r²SCAN predicts that SrGaSbO5 (C2/c, monoclinic) (remark: elastically unstable) has a calculated density of 5.56 g/cm3.
r²SCAN predicts that Ba3SrGa3Al3O12Te (R3c) has a calculated density of 4.07 g/cm3, an energy above the convex hull of competing phases of 23 meV atom⁻¹ and an energy of cohesion of 5.57 eV atom⁻¹.